PBEsol gives monoclinic La4SiSeS2 in #10 a conventional cell volume of 211.4 Å³ and a number of formula units Z of 1.
r²SCAN+SOC predicts that trigonal AlGa2BAs4 in #156 has a conventional cell volume of 164.3 Å³, a number of formula units Z of 1 and a volume per atom of 20.54 Å³.
r2SCAN predicts that rhombohedral RbCsS in #166 has a conventional cell volume (hexagonal axes, Z = 6) of 761.9 Å³.
PBEsol gives monoclinic Cd4TeSeS2 in #8 a conventional cell volume of 445.7 Å³ and a number of atoms in the cell of 16.
MACE-MPA-0+D3(BJ) (machine-learned potential) predicts that monoclinic W2SSe2Te in #8 has a conventional cell volume of 254.3 Å³, a number of formula units Z of 2 and a volume per atom of 21.19 Å³.
PBEsol gives Mg8Hf3ZrPb4 in I4/mmm a conventional cell volume (32 atoms) of 686.2 Å³.
r²SCAN+U predicts that triclinic Ti5Cr4Si3O20 in #1 has a conventional cell volume (32 atoms) of 342.1 Å³.
HSE06 predicts that orthorhombic Cu4Pd in #71 has a conventional cell volume (Z = 2) of 126.5 Å³ and a volume per atom of 12.65 Å³.
PET-OMat-S+D3(BJ) (machine-learned potential) gives monoclinic SnK2Cl2I4 in #12 a conventional cell volume (Z = 2) of 649.7 Å³.
PET-OMat-S (machine-learned potential) predicts that hexagonal GaPtLi in #194 has a conventional cell volume of 89.74 Å³ and a number of atoms in the cell of 6.
SCAN gives rhombohedral arsenic triiodide in #148 (remark: it relaxed far from the starting structure) a conventional cell volume (hexagonal axes, 24 atoms) of 929.8 Å³.
HSEsol gives rhombohedral Ge5Te6 in #166 a conventional cell volume (hexagonal axes, 33 atoms) of 869.6 Å³.